Calculated properties

Task: estimate the PET-OMAD-S (machine-learned potential) result for 2H-LiNbS2.
Answer: unit cell volume 123.0 Å³ and number of atoms in the cell 8

Task: estimate the HISS result for L12 TiPd3.
Answer: unit cell volume (Z = 1) 58.36 Å³

Q: What does PBEsol+D3(BJ) give for GaBP2 in P-4m2, No. 115?
A: The unit cell volume is 61.51 Å³, the number of atoms in the cell is 4 and the volume per atom is 15.38 Å³.

Task: estimate the r²SCAN result for NaMoO2(PO4) in Fddd.
Answer: unit cell volume (144 atoms) 2092 Å³

Q: What does SevenNet-0 (machine-learned potential) give for MgCdGa in I-4m2, No. 119?
A: The unit cell volume is 144.1 Å³ and the number of atoms in the cell is 6.

Task: estimate the r²SCAN result for Ba8W3Re2O24 in R-3m, No. 166.
Answer: unit cell volume (hexagonal axes, 111 atoms) 1633 Å³

Q: What does r²SCAN give for Pd3AuBi2Sb6 in R-3, No. 148?
A: The unit cell volume (hexagonal axes, Z = 3) is 874.8 Å³.

Task: estimate the r²SCAN result for Ag7O8 in Pm-3, No. 200.
Answer: unit cell volume 200.5 Å³ and number of atoms in the cell 15

Task: estimate the GGA-PBEsol result for Hf2InC in R3m, No. 160.
Answer: unit cell volume (hexagonal axes) 206.8 Å³, number of atoms in the cell 12 and volume per atom 17.23 Å³

Task: estimate the r²SCAN result for Cu3GeTa2NbO11 in C2/c, No. 15.
Answer: unit cell volume 800.6 Å³, number of formula units Z 4 and volume per atom 11.12 Å³

Q: What does mBEEF give for Cd2Cu2SiGe in P-6m2, No. 187?
A: The unit cell volume is 104.6 Å³ and the number of atoms in the cell is 6.

Q: What does SevenNet-0 (machine-learned potential) give for NaAu4Sb2 in R-3m, No. 166?
A: The unit cell volume (hexagonal axes) is 479.3 Å³ and the number of atoms in the cell is 21.

Task: estimate the rigid-ion Morse (force field) result for theta-Al2O3.
Answer: unit cell volume (Z = 4) 178.7 Å³

Task: estimate the MACE-MPA-0 (machine-learned potential) result for ScIn6GaO12 in R3, No. 146.
Answer: unit cell volume (hexagonal axes) 759.2 Å³ and number of atoms in the cell 60

Task: estimate the PET-MAD-S 1.6 (machine-learned potential) result for TiS2 in I-42d.
Answer: unit cell volume (12 atoms) 321.1 Å³

Q: What does GGA-PBEsol give for MgCuO2 in P4/mmm?
A: The unit cell volume is 36.77 Å³, the number of atoms in the cell is 4 and the volume per atom is 9.193 Å³.

Task: estimate the GGA-PBEsol result for Ni3Si4 in C2/m, No. 12.
Answer: unit cell volume (14 atoms) 173.8 Å³

Task: estimate the r2SCAN+rVV10 result for Y2Te3 in C2/m, No. 12.
Answer: unit cell volume 1398 Å³ and number of formula units Z 8

Q: What does GGA-PBEsol give for Na2TiNiH6 in P4/mmm, No. 123?
A: The unit cell volume is 92.10 Å³, the number of atoms in the cell is 10 and the volume per atom is 9.210 Å³.

Q: What does r2SCAN+rVV10 give for C22H34I6N2Pd2 in P-1, No. 2?
A: The unit cell volume is 768.9 Å³ and the number of atoms in the cell is 66.

Q: What does r2SCAN+rVV10 give for LiRaF3 in P6_3/mmc, No. 194?
A: The unit cell volume (Z = 4) is 266.2 Å³.

Task: estimate the MACE-MPA-0 (machine-learned potential) result for Sc4TaP4N in Immm, No. 71.
Answer: unit cell volume 329.6 Å³ and number of formula units Z 2

Q: What does PET-OMAD-S (machine-learned potential) give for WNbCSi in R3m, No. 160?
A: The unit cell volume (hexagonal axes) is 159.7 Å³ and the number of formula units Z is 3.

Task: estimate the PET-MAD-S 1.6 (machine-learned potential) result for HgCd2SnS4 in Cmmm, No. 65.
Answer: unit cell volume (Z = 2) 339.6 Å³